Q: What does DFT-r2SCAN give for Al₂CoFePt₂Ti₂ (space group P4̄m2)?
A: The L* is 75, the redness (a*) is -2, the b* coordinate in CIELAB colour space is -3 and the chroma (C*ab) is 4.

Q: What does DFT-r2SCAN give for InNb₅ (space group P4/mmm)?
A: The L* is 81, the redness (a*) is 1, the b* coordinate in CIELAB colour space is 3 and the chroma (C*ab) is 3.

Task: estimate the DFT-r2SCAN result for AlCu₂InNi₂Zr₂ (space group P4̄m2).
Answer: L* 70, redness (a*) 5, b* coordinate in CIELAB colour space -3 and chroma (C*ab) 6

Task: estimate the DFT-r2SCAN result for P₄Sc₃Zr (space group Cmmm).
Answer: L* 69, redness (a*) -3, b* coordinate in CIELAB colour space -2 and chroma (C*ab) 4